Calculated properties

| Formula | Symmetry | Functional | Result |
|---|---|---|---|
| Pd2RhTe2 | Ibam | r²SCAN | density of states at the Fermi level with spin-orbit coupling 0.34 per eV per atom |
| Pt$_2$Ta$_3$Ti$_3$ | Pmm2 | r²SCAN | density of states at the Fermi level with spin-orbit coupling 0.45 per eV per atom; E$_{coh}$ (SOC) 6.48 eV atom⁻¹ |
| AgInBi | F-43m | r²SCAN+rVV10 | density of states at the Fermi level with spin-orbit coupling 0.47 per eV per atom |
| SnPd$_3$La$_2$Ge$_4$ | P$\bar{4}$m2 | r²SCAN | density of states at the Fermi level with spin-orbit coupling 0.29 per eV per atom |
| IrCoSc$_2$ | P4/mmm | r²SCAN | density of states at the Fermi level with spin-orbit coupling 0.24 per eV per atom; E$_{coh}$ (SOC) 5.50 eV atom⁻¹ |
| Sc2InSn | P4/mmm | r²SCAN | density of states at the Fermi level with spin-orbit coupling 0.59 per eV per atom |
| Sn$_2$CoMg$_8$ | C2/m | r²SCAN | density of states at the Fermi level with spin-orbit coupling 0.39 per eV per atom |
| VCoIrAl | F-43m | r²SCAN | density of states at the Fermi level with spin-orbit coupling 0.26 per eV per atom; E$_{coh}$ (SOC) 5.48 eV atom⁻¹ |
| Sn$_2$SrTe$_4$ | Cmcm | r²SCAN+rVV10 | density of states at the Fermi level with spin-orbit coupling 0.05 per eV per atom |
| BiSn | I$\bar{4}$m2 | r²SCAN+rVV10 | density of states at the Fermi level with spin-orbit coupling 0.48 per eV per atom |
| SnNiRh$_2$ | I4/mmm | r²SCAN | density of states at the Fermi level with spin-orbit coupling 0.68 per eV per atom |
| SnMgSc$_4$C$_2$ | P$\bar{6}$m2 | r²SCAN | density of states at the Fermi level with spin-orbit coupling 0.37 per eV per atom |
| Cr2IrB2 | Immm | r²SCAN | density of states at the Fermi level with spin-orbit coupling 0.48 per eV per atom; E$_{coh}$ (SOC) 5.42 eV atom⁻¹ |
| Co$_2$TaB$_2$ | P2$_1$/m | r²SCAN | density of states at the Fermi level with spin-orbit coupling 0.46 per eV per atom; E$_{coh}$ (SOC) 6.26 eV atom⁻¹ |
| Ir3PdSn4 | P2/m | r²SCAN | density of states at the Fermi level with spin-orbit coupling 0.42 per eV per atom |
| CsTl2MnI8 | P2/m | r²SCAN+U+rVV10 | density of states at the Fermi level with spin-orbit coupling 0.38 per eV per atom |
| MgPt2Zn | P4/mmm | r²SCAN | density of states at the Fermi level with spin-orbit coupling 0.22 per eV per atom; E$_{coh}$ (SOC) 4.11 eV atom⁻¹ |
| NiThSi$_3$ | Cmmm | r²SCAN | density of states at the Fermi level with spin-orbit coupling 0.28 per eV per atom |
| Ti6PtIn | Pm-3 | r²SCAN | density of states at the Fermi level with spin-orbit coupling 1.07 per eV per atom |
| Ca3In3SnBi2 | P-62m | r²SCAN+rVV10 | density of states at the Fermi level with spin-orbit coupling 0.45 per eV per atom |
| Tl$_6$Hg$_2$Te$_3$ | P$\bar{1}$ | r²SCAN+rVV10 | density of states at the Fermi level with spin-orbit coupling 0.11 per eV per atom |
| Pa$_2$SrF$_{11}$ | Ibam | r²SCAN | density of states at the Fermi level with spin-orbit coupling 0.58 per eV per atom |
| Ru$_3$NbTa$_6$ | P2$_1$/m | r²SCAN | density of states at the Fermi level with spin-orbit coupling 0.47 per eV per atom; E$_{coh}$ (SOC) 7.30 eV atom⁻¹ |
| Sn$_2$GaPd$_6$ | P$\bar{6}$2m | r²SCAN | density of states at the Fermi level with spin-orbit coupling 0.33 per eV per atom |